orthorhombic HgGa2S4 (No. 40) / PBEsol / cell volume: 633.0 Å³ / number of atoms in the cell: 28
trigonal Co2AuCu2In (No. 156) / PBEsol / cell volume: 80.18 Å³ / number of atoms in the cell: 6
wurtzite BeS (P63mc) / AM05 / cell volume (Z = 2): 57.11 Å³
monoclinic Tl2CdNp3O12 (No. 12) / r2SCAN / cell volume (Z = 2): 672.1 Å³
cubic CuSe2 / PET-OMat-S (machine-learned potential) / cell volume: 232.9 Å³ / number of formula units Z: 4
monoclinic Sr2BiAlO6 (No. 14) / r2SCAN / cell volume (20 atoms): 250.8 Å³ / volume per atom: 12.54 Å³
tetragonal SnSi3 (No. 115) / r2SCAN / cell volume: 93.53 Å³ / number of atoms in the cell: 4
tetragonal CaWS4 (No. 88) / optB88-vdW / cell volume: 582.7 Å³ / number of atoms in the cell: 24 / volume per atom: 24.28 Å³
orthorhombic HfNb2Zr3Zn6 (No. 35) / SevenNet-0 (machine-learned potential) / cell volume (24 atoms): 435.2 Å³
orthorhombic FeCo5 (No. 65) / PBEsol / cell volume (12 atoms): 126.3 Å³
orthorhombic Hf6TeSe3 (No. 38) / rVV10 / cell volume: 461.9 Å³ / number of atoms in the cell: 20
monoclinic NbTeSe (No. 12) / r²SCAN+D4 / cell volume (Z = 8): 592.1 Å³